Compound & Space group & Case & Method & Result \\
\hline
Sc5SiTe5 & C2/m & (001) surface, ending in half a plane of Te over Te and Sc & r2SCAN+rVV10 & Δz of surface Te (positive away from the slab center) 0.07 angstrom \\
(011̄2)-oriented rhombohedral AlLiK₂H₆ surface & R3̄m & K termination above H & DFT-r2SCAN & Δz of surface K (positive away from the slab center) -0.20 angstrom \\
(001)-oriented orthorhombic ZnPtSr surface & Pnma & Zn termination above Pt & DFT-r2SCAN & Δz of surface Zn (positive away from the slab center) -0.13 angstrom \\
(211)-oriented cubic Na surface & Im3̄m & Na termination above Na & DFT-r2SCAN & Δz of surface Na (positive away from the slab center) -0.12 angstrom \\
(100)-oriented tetragonal SrSbSe₂F surface & P4/nmm & SrSbSe₂F termination above SrSbSe₂F & r2SCAN+rVV10 & Δz of surface Sr (positive away from the slab center) -0.13 angstrom; Δz of surface Sb (positive away from the slab center) 0.03 angstrom; Δz of surface F (positive away from the slab center) 0.11 angstrom \\
(001)-oriented tetragonal Au₂EuSi₂ surface & I4/mmm & a half-occupied layer of Eu termination above Si & DFT-r2SCAN & Δz of surface Eu (positive away from the slab center) -0.28 angstrom \\
monoclinic AlNbO4 & C2/m & (100) surface, ending in O over Nb & DFT-r2SCAN & Δz of surface O (positive away from the slab center) -0.18 angstrom \\
(010)-oriented orthorhombic IrLaO₃ surface & Pnma & a half-occupied layer of Ir termination above O & DFT-r2SCAN & Δz of surface Ir (positive away from the slab center) -0.30 angstrom \\
(100)-oriented orthorhombic Sm₂Li₂Ge₃ surface & Cmcm & Sm2Li2Ge3 termination above Sm2Li2Ge3 & DFT-r2SCAN & Δz of surface Li (positive away from the slab center) 0.26 angstrom; Δz of surface Sm (positive away from the slab center) -0.16 angstrom \\
(100)-oriented cubic Fe₂Sc surface & Fd3̄m & a half-occupied layer of Fe termination above Sc & DFT-r2SCAN & Δz of surface Fe (positive away from the slab center) -0.14 angstrom \\
(011)-oriented orthorhombic Mn₃B₄ surface & Immm & a half-occupied layer of Mn termination above Mn and B & DFT-r2SCAN & Δz of surface Mn (positive away from the slab center) -0.15 angstrom \\
(011̄2)-oriented rhombohedral PtNi surface & R3̄m & PtNi termination above PtNi & DFT-r2SCAN & Δz of surface Pt (positive away from the slab center) -0.01 angstrom; Δz of surface Ni (positive away from the slab center) -0.04 angstrom \\
(103)-oriented tetragonal Ni₂CaGe₂ surface & I4/mmm & Ni termination above Ge & DFT-r2SCAN & Δz of surface Ni (positive away from the slab center) -0.40 angstrom \\
(21̄1̄2)-oriented trigonal MoSrAsO₆ surface & P312 & O termination above O, O and SrMoAs & r2SCAN+U & Δz of surface O (positive away from the slab center) -0.03 angstrom \\
(110)-oriented tetragonal CrGaPtO₆ surface & P4₂nm & 3 O termination above Pt₂Ga₂Cr₂O₆ & DFT-r2SCAN & Δz of surface O (positive away from the slab center) 0.02 angstrom \\
LuBiO2 & R-3m & (01-12) surface, ending in O over LuBi & DFT-r2SCAN & Δz of surface O (positive away from the slab center) -0.21 angstrom \\